Computed values

When CoC4N2H4Cl2 (Cmmm) is calculated with HSE06 hybrid DFT, the calculated bandgap is 2.9 eV.
When AgAl2Ti(110) (P4mm, No. 99) (6.3 Å film) is calculated with DFT (PBEsol), the calculated bandgap is 0.0 eV.
We ran r2SCAN meta-GGA on GeOSc (P4/nmm, No. 129) and found that its calculated bandgap is 0.0 eV.
We ran DD-RSH-CAM on Bi3IO4 (P4/mmm, No. 123) and found that its calculated bandgap is 2.4 eV.